Simulation summary

We ran r2SCAN on Ga₄Ti₇O₂₀ (#12) and found that its energy given off on taking up solid Cu is 0.00 eV per Cu atom and its mass that the first step takes up as Cu is 0.0 %.